DFT results

[a fit to the RPA's screening (on r²SCAN's bands)] BaTe2O7 in No. 13: screening parameter μ = 1.39 Å⁻¹